First-principles data

We ran MACE-MPA-0 (machine-learned potential) on ε-titanium hydride (I4/mmm, tetragonal) (remark: doubtful: it relaxed to a cell whose proportions differ from the given one's by over 8%) and found that its volume of the conventional unit cell (Z = 2) is 42.54 Å³. When rhombohedral GaIn₃O₆ (R3, rhombohedral) is calculated with r2SCAN, the volume of the conventional unit cell (hexagonal axes) is 356.7 Å³, the number of formula units Z is 3 and the volume per atom is 11.89 Å³. When tetragonal Tb₂Ni₂Sn (P4/mbm, tetragonal) is calculated with PBE, the volume of the conventional unit cell is 200.5 Å³, the number of atoms in the cell is 10 and the volume per atom is 20.05 Å³. When orthorhombic KB₂H₇ (Pmn2₁, orthorhombic) is calculated with PBE, the volume of the conventional unit cell is 232.4 Å³, the number of formula units Z is 2 and the volume per atom is 11.62 Å³.